DFT results

Q: What does r2SCAN+rVV10 give for TaInF8 (Cmmm)?
A: The unit cell volume (20 atoms) is 259.2 Å³.